compound  symmetry  system  method  remark  result
Na7 O24 Si4 U5  P-1  -  r2SCAN+U  -  closest Si–O contact distance 1.60 angstrom; closest U–O contact distance 1.88 angstrom; closest Na–O contact distance 2.28 angstrom
Cd3MgSSe3  P3m1  -  PBEsol  doubtful  static relative permittivity 9.8
Hf1 Ru2 Si1  Fm-3m  phosphorus on the silicon site, in the growth limit that most favours this defect  r2SCAN with HSE06 band edges  -  formation energy for E_F in the middle of the band gap 1.72 eV
Rh2 Sc7 Se2  Imm2  -  r2SCAN+rVV10  -  E_form -1.09 eV atom⁻¹
AsSe2  C2  -  r2SCAN+rVV10  -  elastic constant C46 -3.7 GPa
SrMgZn17  R3m  -  r2SCAN  -  maximum ρλ over the transport axes 16.0 ×10⁻¹⁶ Ω m²
cupric thiocyanate(100) slab  P-1  top layer S, then C  r2SCAN+rVV10  -  shift of the outer S atoms toward the vacuum, relative to the slab midplane 0.03 angstrom
Ge2Sb2Te5(0001) (P-3m1) covered by YMg(110) (Pm-3m)  -  -  r2SCAN+rVV10  this method failed a lab check: work of separation  interface separation energy 1.64 J/m^2
Ba2 Ce1 O6 W1  P-1  -  r2SCAN+U  -  average QTAIM atomic volume of Ba 23.5 Å3; average QTAIM atomic volume of Ce 17.0 Å3; average QTAIM atomic volume of W 9.6 Å3; average QTAIM atomic volume of O 14.1 Å3
In6 Mo1 O12  R-3  conduction electrons  r2SCAN + spin-orbit coupling  -  peak τ-scaled power factor σS²/τ at room temperature 10 ×10¹⁰ W/(m K² s); peak τ-scaled power factor σS²/τ at 600 K 11 ×10¹⁰ W/(m K² s); peak τ-scaled power factor σS²/τ at 900 K 10 ×10¹⁰ W/(m K² s)
NaInO2  R-3m  -2.4% uniaxial strain along [1-100], other dimensions held  PBEsol+D3  -  strain energy 5.201 meV atom⁻¹; longitudinal stress in uniaxial tension (+) or compression (−) -5.726 GPa
C6H8N2O2S  P-1  -  HSE06  -  calculated minimum direct band gap 3.70 eV; calculated band gap including spin-orbit coupling 3.70 eV
Au1 Ca2 Pt3  R-3m  -  PET-OMat-S (machine-learned potential)  -  E_form -0.87 eV atom⁻¹
La2O3(0001) (P-3m1) covered by C(0001) (P63/mmc)  -  -  r2SCAN+rVV10  -  shortest interatomic distance across the interface 3.15 angstrom; interfacial dipole -0.36 eV
Cd1 Si7 Sr4  Fmm2  -  r2SCAN with the coupling to phonons  -  Sommerfeld coefficient γ (r2SCAN, SOC-corrected where applicable) 17.18 mJ/(mol K²)
La2 Mg1 S5 Zn1(010) slab  Cmc21  top layer S, then S, from the bulk band edges  HSE06  -  surface ionization energy 6.55 eV